Calculated properties

Compound; Symmetry; Case; Functional; Remark; Magnetic moment [μB/atom]
monoclinic MoGa31Sn7Sb16Te8Se; Cm, #8; -; r2SCAN+rVV10; -; 0.00
Th3Ni4Ge4; Immm; -; r2SCAN meta-GGA; -; 0.00
hexagonal Ca2Mn12As7; P-6, #174; -; r2SCAN meta-GGA; -; 0.00
orthorhombic TaW2MnB4; Pmm2, #25; -; r2SCAN meta-GGA; -; 0.34
ScSbMn2O6; R3; -; HSE06 hybrid DFT; not the ground state; 1.00
rhombohedral Ta4Sn; R-3m, #166; -; r2SCAN meta-GGA; -; 0.00
BaCd2P2; P-3m1; -; r2SCAN meta-GGA; -; 0.00
tetragonal EuCo4P3; P4/mmm, #123; +2% biaxial strain in the (001) plane; HSE06 hybrid DFT; -; 0.85
Ca2FeGe2; C2/m; -; r2SCAN meta-GGA; -; 0.00
Ga3AlN4; Pm; -; HSE06 hybrid DFT; -; 0.00
tetragonal CeY2In3; P4/mmm, #123; -; PBEsol+U; -; 0.14
orthorhombic Pb2MgO5; Cmcm, #63; -; HSE06 hybrid DFT; -; 0.00